Pd3K3P2 (space group R-3m); r2SCAN; absorption of a small sphere in water (400 to 700 nm): 21 μm²/μm³; absorption of a small sphere in water (700 to 1350 nm): 11 μm²/μm³
Sn4RbS8 (space group C2/m); r²SCAN+rVV10; absorption of a small sphere in water (400 to 700 nm): 0.88 μm²/μm³; absorption of a small sphere in water (700 to 1350 nm): 4.6 μm²/μm³
La3RhPt8 (space group R-3m); r2SCAN; absorption of a small sphere in water (400 to 700 nm): 13 μm²/μm³; absorption of a small sphere in water (700 to 1350 nm): 4.0 μm²/μm³
PtPdY2 (space group Pmn21); r2SCAN; absorption of a small sphere in water (400 to 700 nm): 19 μm²/μm³; absorption of a small sphere in water (700 to 1350 nm): 6.9 μm²/μm³
AlZr4Ge (space group P4/mcc); r2SCAN; absorption of a small sphere in water (400 to 700 nm): 17 μm²/μm³; absorption of a small sphere in water (700 to 1350 nm): 5.9 μm²/μm³
La2Pt2Au3 (space group C2/m); r2SCAN; absorption of a small sphere in water (400 to 700 nm): 15 μm²/μm³; absorption of a small sphere in water (700 to 1350 nm): 6.9 μm²/μm³
PtCoHfMg (space group F-43m); r2SCAN; absorption of a small sphere in water (400 to 700 nm): 15 μm²/μm³; absorption of a small sphere in water (700 to 1350 nm): 6.5 μm²/μm³
Pt4PdW (space group Pmmm); r2SCAN; absorption of a small sphere in water (400 to 700 nm): 9.1 μm²/μm³; absorption of a small sphere in water (700 to 1350 nm): 2.6 μm²/μm³